[HSE] monoclinic MgSbTe2Br [C2/m, No. 12], same cell size and shape as MgSbSe2Br (remark: without LO-TO splitting): maximum zone-center phonon frequency (no LO-TO splitting) = 344 1/cm
[CHGNet 0.3.0 (machine-learned potential)] trigonal Si3C [P-3m1, No. 164], +2% strain applied along the [11-20] axis (remark: doubtful: it relaxed to a cell whose proportions differ from the given one's by over 8%; without LO-TO splitting): maximum zone-center phonon frequency (no LO-TO splitting) = 693 1/cm
[r²SCAN] tetragonal PdCu3 [I4/mmm, No. 139] (remark: without LO-TO splitting): maximum zone-center phonon frequency (no LO-TO splitting) = 244 1/cm
[PET-OMAD-S (machine-learned potential)] triclinic V2Mo13 [P-1, No. 2] (remark: without LO-TO splitting): maximum zone-center phonon frequency (no LO-TO splitting) = 262 1/cm
[r²SCAN] monoclinic Al4BNPAs3 [Cm, No. 8] (remark: without LO-TO splitting): maximum zone-center phonon frequency (no LO-TO splitting) = 749 1/cm
[SevenNet-l3i5 (machine-learned potential)] orthorhombic LaZnAg3Si2 [Amm2, No. 38] (remark: without LO-TO splitting): maximum zone-center phonon frequency (no LO-TO splitting) = 363 1/cm
[r²SCAN] ZrNb2C2 [Immm] (remark: without LO-TO splitting): maximum zone-center phonon frequency (no LO-TO splitting) = 613 1/cm
[r²SCAN] tetragonal Sn4PbTe5 [I4, No. 79] (remark: without LO-TO splitting): maximum zone-center phonon frequency (no LO-TO splitting) = 104 1/cm